DFT results

According to r2SCAN, AuPd9Ti2 (space group #123) has a mean atomic volume of 15.1 Å^3/atom.